{"formula": "trigonal Pt2RhGe2", "sg": "P-3m1, trigonal", "xc": "LDA (VWN)", "density of electronic states g(E) within roughly 0.2 eV on either side of the Fermi level [states/eV per atom]": 0.562}
{"formula": "(110) tetragonal ZnAuYLa surface", "sg": "P4mm, tetragonal", "case": "5.1 Å film", "xc": "r²SCAN+SOC", "remark": "doubtful", "density of electronic states g(E) within roughly 0.2 eV on either side of the Fermi level [states/eV per atom]": 0.994}
{"formula": "orthorhombic GaAg2Y2", "sg": "Cmmm, orthorhombic", "case": "on the lattice of Y2Cu2Ga", "xc": "r²SCAN", "density of electronic states g(E) within roughly 0.2 eV on either side of the Fermi level [states/eV per atom]": 0.537}
{"formula": "rhombohedral Cu2NiBa", "sg": "R3m, rhombohedral", "case": "+1% biaxial strain in the (0001) plane", "xc": "HSE06", "density of electronic states g(E) within roughly 0.2 eV on either side of the Fermi level [states/eV per atom]": 0.375, "average vF [10⁵ m/s]": 7.078}
{"formula": "rhombohedral SnIn2CuAu2", "sg": "R3m, rhombohedral", "xc": "SOGGA", "density of electronic states g(E) within roughly 0.2 eV on either side of the Fermi level [states/eV per atom]": 0.352}
{"formula": "rhombohedral FeRuBi2O6", "sg": "R-3m, rhombohedral", "xc": "rSCAN", "density of electronic states g(E) within roughly 0.2 eV on either side of the Fermi level [states/eV per atom]": 0.294, "spin polarisation near the Fermi level [%]": -100, "largest atomic spin magnetic moment [Bohr magnetons]": 3.958}
{"formula": "trigonal NiIr2", "sg": "P-3m1, trigonal", "case": "+1.5% biaxial strain in the (11-20) plane, other dimensions held", "xc": "PBEsol+SOC", "density of electronic states g(E) within roughly 0.2 eV on either side of the Fermi level [states/eV per atom]": 1.408, "average vF [10⁵ m/s]": 3.433}
{"formula": "tetragonal In2Mn", "sg": "P4/mmm, tetragonal", "xc": "HSE06", "density of electronic states g(E) within roughly 0.2 eV on either side of the Fermi level [states/eV per atom]": 0.412, "spin polarisation near the Fermi level [%]": -16.33, "largest atomic spin magnetic moment [Bohr magnetons]": 4.208}